1. amorphous La$_{0.6}$Ti$_{0.25}$Zr$_{0.1}$Ta$_{0.05}$O$_{x}$: r2SCAN+rVV10 (remark: a learned potential made the glass) density 5.80 g/cm3
2. Ge1 La1 Zr2 [Cmcm]: r2SCAN density 6.453 g/cm3, ⟨d$_{NN}$⟩ 3.056 Å, a-axis lattice constant 4.319 Å, unit cell dimension b 21.63 Å, cell parameter along the c axis 4.342 Å, Ge-site bond length averaged over the 9 nearest neighbours 3.135 Å
3. HfSnPtS6 [P3m1]: r2SCAN+D3(BJ) density 5.944 g/cm3, ⟨d$_{NN}$⟩ 2.495 Å, a-axis lattice constant 3.603 Å, cell parameter along the c axis 17.01 Å, S-site bond length averaged over the 3 nearest neighbours 2.495 Å
4. Cs1 S6 Se8 Sn7 [P$\bar{3}$]: r2SCAN+rVV10 density 3.83 g/cm3, energy above the lowest-energy combination of other phases 41 meV atom⁻¹, cohesive energy 3.49 eV/atom, electronic DOS g(E$_{F}$) 0.24 per eV per atom